Simulation summary

Within r2SCAN, CaYAu5Ga2 (P4/mmm) is found to have a mean atoms-in-molecules (AIM) charge on Ca of 1.43 e, a mean atoms-in-molecules (AIM) charge on Y of 1.83 e, a mean atoms-in-molecules (AIM) charge on Au of -0.75 e and a mean atoms-in-molecules (AIM) charge on Ga of 0.23 e.

Within r2SCAN, ordered Ga0.75Al0.25N (P-43m) is found to have a volumetric mass density of 5.45 g/cm^3, a signed distance to the hull of all other phases (positive above) of 12 meV/atom and a crystal binding energy relative to isolated atoms of 4.79 eV atom⁻¹.